Calculated properties

SnGeTe4 (P-42c) by DFT-PBEsol (remark: without LO-TO splitting) -> top zone-centre optical mode 242 cm^-1